DFT results

We ran r2SCAN on MgCrP2O7 [C2] and found that its ΔE (1st peak − 1st inflection point) is 2.1 eV.